Calculated properties

## Rb$_{5}$AgAs$_{2}$ [R$\bar{3}$m]
DFT (r2SCAN) results
lowest zone-center optical phonon frequency (negative if imaginary): 36.77 cm⁻¹

## Hf$_{6}$Pd$_{7}$Al$_{16}$ [Fm$\bar{3}$m], neutral Al vacancy, Wyckoff site 32f, x = 0.12, y = 0.12, z = 0.12, Al-rich chemical potential
DFT (r2SCAN) results
unrelaxed formation energy E$_{f}$: 2.03 eV
change in net magnetic moment: 0.0 μB